With r²SCAN+rVV10, we obtain for Ti3Mn2Ba4As2O9 in #107 a volume of the conventional unit cell of 630.0 Å³ and a number of formula units Z of 2.

Calculations on InPt2Ca2 in #71 with r2SCAN meta-GGA yield a volume of the conventional unit cell of 225.4 Å³ and a number of atoms in the cell of 10.

With GGA-PBE, we obtain for Co2Ni2SiGe in P3m1 (remark: doubtful) a volume of the conventional unit cell of 68.16 Å³ and a number of formula units Z of 1.

Calculations on WMoBi4O12 in #5 with GGA-PBEsol yield a volume of the conventional unit cell of 494.9 Å³ and a number of atoms in the cell of 36.

With GFN1-xTB (tight binding), we obtain for HfTi3N4 in Cmmm a volume of the conventional unit cell (16 atoms) of 149.3 Å³.

With MACE-MPA-0 (machine-learned potential), we obtain for Ta3Ru2Rh2Co5 in Pmm2 a volume of the conventional unit cell of 161.2 Å³ and a number of atoms in the cell of 12.

Calculations on NaCl-type CsF with GGA-PBEsol yield a volume of the conventional unit cell of 211.8 Å³ and a number of formula units Z of 4.

Calculations on Cs5GdS4 in P-42m with GGA-PBE yield a volume of the conventional unit cell of 561.4 Å³, a number of atoms in the cell of 10 and a volume per atom of 56.14 Å³.

With DFT-LDA, we obtain for NaSnO5P in #15 a volume of the conventional unit cell (32 atoms) of 371.2 Å³ and a volume per atom of 11.60 Å³.

With GGA-PBEsol, we obtain for PuGe3 in Pm-3m (remark: not the ground state) a volume of the conventional unit cell of 73.39 Å³ and a number of atoms in the cell of 4.

Calculations on Nb3N in Pnma with r2SCAN meta-GGA yield a volume of the conventional unit cell of 242.0 Å³, a number of formula units Z of 4 and a volume per atom of 15.12 Å³.

With r²SCAN+rVV10, we obtain for SnCs2As2O6 in #164 a volume of the conventional unit cell of 195.9 Å³ and a number of atoms in the cell of 11.